First-principles data

Sn$_4$S$_7$Te (space group P3m1, #156), lattice parameters set to W$_4$S$_7$Te values
functional: LDA
remark: doubtful: the cells may differ in a second way, such as a distortion that only some of them made, so their differences needn't come from the stated change
density of states within about 0.4 eV of the Fermi level: 0.428 states/eV per atom

MgTa2B6 (space group P6/mmm)
functional: HSE
calculated band gap: 0.00 eV

RhSn2 (space group I4/mcm), at 600 K
functional: r²SCAN
median free path (heat carriers): 6.0 nm
median speed (heat carriers): 2.3 km/s
median lifetime (heat carriers): 2.4 ps

InAsSe (space group Pnma, #62)
functional: r2SCAN with spin–orbit coupling
remark: The undoped crystal's own electrons and holes change the coefficient by 10 μV/K or more up to 10¹⁸ per cm³ at 900 K, and the second set's often at heavier doping and lower temperature too. Those values hang on the gap, and on giving electrons and holes the same relaxation time. r2SCAN usually makes a gap too narrow. HSE06 gives these bands a gap of 1.22 eV
undoped Seebeck coefficient (b, 600 K): -603 μV/K
undoped Seebeck coefficient (b, 900 K): -421 μV/K
undoped Seebeck coefficient (c, 900 K): -224 μV/K

trigonal Sb$_2$Te (0001)/cubic Cs$_2$PbCl$_6$ (111) Schottky contact
functional: r2SCAN+rVV10 with HSE06 band edges
remark: this method failed a lab check: a barrier's change between two metals on one substrate
electron barrier: 0.38 eV
hole barrier: 2.04 eV

Ti$_4$C$_3$N (space group Pm-3m, #221), O incorporated on the N sublattice (O$_{N}$), sublattice concentration 1/4
functional: LDA
density of states within about 0.4 eV of the Fermi level: 0.267 states/eV per atom

Y2RhPt9 (space group P4/mmm)
functional: r²SCAN
sizes of spin moments (with spin-orbit coupling, Rh): 0.94 μB
net spin moment (with spin-orbit coupling): 2.08 μB per formula unit

CuY$_3$GeSe$_7$ (space group P6$_3$, #173), Zr incorporated on the Y sublattice (Zr$_{Y}$)
functional: HSE
transition level above valence band (+1/0): 1.62 eV
transition level below conduction band (+1/0): 0.44 eV

CdTlKF$_6$ (space group P312, #149)
functional: r²SCAN
nearest neighbours (Tl–F): 2.18 Å
nearest neighbours (Cd–F): 2.24 Å
nearest neighbours (K–F): 2.67 Å

Ru$_2$Na$_2$O$_7$ (space group C2/m, #12)
functional: HSE
sizes of the largest moments within atomic spheres (Ru): 0.76 μB
sizes of the largest moments within atomic spheres (O): 0.19 μB

V$_{13}$Ti$_3$ (space group Amm2, #38)
functional: r²SCAN
energy of formation: 0.02 eV per atom

BiAg$_5$F$_8$ (space group I-4m2, #119)
functional: r²SCAN
calculated least direct gap: 2.18 eV
calculated band gap with spin-orbit coupling: 1.79 eV

B-vanadium(V) oxide, +1.5% (010) biaxial strain
functional: r²SCAN
lowest optical phonon at the zone centre (negative if imaginary): 86.47 cm⁻¹
mean electronic relative permittivity: 7.786
long-wavelength refractive index (mean over directions): 2.790
experimental value: unstrained V2O5 (Pmmn): electronic permittivity = 4, refractive index = 2.42

Ga$_6$AsP$_2$Sb$_3$ (space group C2/m, #12), lattice parameters set to In$_6$AsP$_2$Sb$_3$ values
functional: r²SCAN
lowest optical phonon at the zone centre (negative if imaginary): -69.35 cm⁻¹

ZnRh$_3$Ni$_4$ (space group I4/mmm, #139)
functional: r²SCAN
mean Bader basin volume (Ni): 10.9 Å³
mean Bader basin volume (Rh): 14.7 Å³
mean Bader basin volume (Zn): 10.8 Å³

N-terminated Ti$_3$AlN (001)–Sr (111) interface
functional: r2SCAN+rVV10
work of separation: 1.37 J/m²
contact angle: 0 degrees
spacing: 2.53 Å